First-principles data

crystal  space group  theory  E_ad of CO on a metal(loid) cation [eV]
Zr11VO24 (001) surface  P1  r2SCAN+U  -0.48